| compound | symmetry | method | result |
|---|---|---|---|
| Y2ScAu6 | C2/m | r2SCAN | volume of the unit cell (18 atoms) 365.9 Å³ |
| BaPbHf2O6 | R3 | HSE06 | cell volume (hexagonal axes) 434.4 Å³; number of atoms in the cell 30 |
| Ga2Al3As4Sb | R3m | GFN1-xTB (tight binding) | conventional cell volume (hexagonal axes, 30 atoms) 701.3 Å³; volume per atom 23.38 Å³ |
| ZrTiN2 | C2/m | SevenNet-0 (machine-learned potential) | volume of the unit cell 87.74 Å³; number of formula units Z 2 |
| Fe2Al9 | P2_1/c | PBEsol | volume of the unit cell (Z = 2) 330.2 Å³ |
| W4TeS7 | R3m | r²SCAN+rVV10 | cell volume V (hexagonal axes) 698.2 Å³; number of formula units Z 3 |
| Heusler YCu2In | - | PBEsol | unit cell volume (16 atoms) 279.5 Å³ |
| Lu2O2Te | P-3m1 | r2SCAN | volume of the unit cell (Z = 1) 89.15 Å³ |
| TiV2Si2C5 | P3m1 | PBEsol | cell volume 111.5 Å³; number of formula units Z 1 |
| YZr3Al8 | R3m | r2SCAN | unit cell volume (hexagonal axes, 36 atoms) 655.3 Å³; volume per atom 18.20 Å³ |
| Sb2O5 (diantimony pentoxide) | C2/c | PET-OMATPES (a learned potential that was trained on r²SCAN), at its own relaxed structure and not DFT's | unit cell volume (28 atoms) 321.7 Å³ |
| BaSrBiCl | P4/mmm | PBEsol | unit-cell volume (4 atoms) 146.5 Å³; volume per atom 36.62 Å³ |